Computed values

| formula | symmetry | functional | unit cell volume (32 atoms) [Å³] |
|---|---|---|---|
| kyanite (Al₂SiO₅) | P-1 | DFT (r2SCAN) | 293.4 |